First-principles data

Hg3MoO6 [P-1] by r²SCAN+rVV10 => magnetization M 0.00 Bohr magnetons per atom
CrF6Sr2 [P4_2/mnm] by r²SCAN+U => magnetization M 0.44 Bohr magnetons per atom
N8Ti7V [Fm-3m] by r²SCAN => magnetization M 0.07 Bohr magnetons per atom
BPtTi [P-3m1] by r²SCAN => magnetization M 0.00 Bohr magnetons per atom
La3Sn [Cmcm] by r²SCAN => magnetization M 0.00 Bohr magnetons per atom
HgCN5H2 [P2_1/c] by r²SCAN+rVV10 => magnetization M 0.00 Bohr magnetons per atom
CrNi5 [P4/mmm] by r²SCAN+rVV10 => magnetization M 0.61 Bohr magnetons per atom
AtBi2EuO4 [P4/mmm] by r²SCAN => magnetization M 0.00 Bohr magnetons per atom
FeHf6Se2 [P-62m] by r²SCAN => magnetization M 0.00 Bohr magnetons per atom
MoNaO12TaW2 [C2/c] by HSE => magnetization M 0.00 Bohr magnetons per atom
Fe3Hf5 [P4/mmm] by r²SCAN => magnetization M 0.48 Bohr magnetons per atom
SnTe24Zn23 [P-4m2] by r²SCAN+rVV10 => magnetization M 0.00 Bohr magnetons per atom
CoF6W [R-3], at the lattice parameters of CoCrF6 by HSE => magnetization M 0.12 Bohr magnetons per atom
Al2Tc [Fddd] by r²SCAN => magnetization M 0.26 Bohr magnetons per atom
Co4Cu3 [I4/mmm], -3% uniaxial strain along [100] by mBEEF => magnetization M 0.99 Bohr magnetons per atom
MnPd6Ti [P4/mmm] by HSE12s => magnetization M 0.59 Bohr magnetons per atom
CoPd [R-3m] by HSE (remark: doubtful: the cells may be in different spin or electronic states, so their differences needn't come from the stated change) => magnetization M 1.15 Bohr magnetons per atom; vs experiment: CoPd (Fm-3m): saturation moment per atom = 1.16 μB (extrapolated to 0 K and infinite field, magnetic induction)
CoFeMn2, thin film exposing the (11-20) face, roughly 7 Å in thickness, outermost Mn sites occupied by Ti by LDA (remark: doubtful) => magnetization M 0.70 Bohr magnetons per atom
OSc3 [R-3c] by r²SCAN => magnetization M 0.00 Bohr magnetons per atom
Ce2CsCuS4 [Cmcm] by r²SCAN+rVV10 => magnetization M 0.12 Bohr magnetons per atom
K2LaAg(BO3)2 [P21/c] by r²SCAN => magnetization M 0.00 Bohr magnetons per atom
F9Ni2Rb3Sr [P-3m1] by r²SCAN+U => magnetization M 0.00 Bohr magnetons per atom
CdO7Sn3 [P-1] by HSE => magnetization M 0.00 Bohr magnetons per atom
Li2O4Pu [Pnma] by r²SCAN => magnetization M 0.29 Bohr magnetons per atom
FeNi3 [P6_3/mmc] by r²SCAN => magnetization M 1.31 Bohr magnetons per atom; vs experiment: FeNi3 (Cu3Au type, Pm-3m): saturation moment per atom = 1.2 μB (0 K, ordered state)
AlCo2IrPt2 [P4mm], at the lattice parameters of Co2Pt2NiAl by optB86b-vdW => magnetization M 0.55 Bohr magnetons per atom
GaTe4Y5 [I4/m] by r²SCAN+rVV10 => magnetization M 0.00 Bohr magnetons per atom
CrNiSi [Pnma] by r²SCAN => magnetization M 0.00 Bohr magnetons per atom
F6FeLa [Fm-3m], +1.6% (110) biaxial strain, out-of-plane dimension fixed by HSE => magnetization M 0.62 Bohr magnetons per atom
CaCu4N2 [P4_2/mnm] by r²SCAN => magnetization M 0.00 Bohr magnetons per atom
chalcopyrite zinc germanium nitride by r²SCAN+rVV10 => magnetization M 0.00 Bohr magnetons per atom
Mn2AlGaGe2 [Imma], spins ferromagnetic by HSE => magnetization M 1.01 Bohr magnetons per atom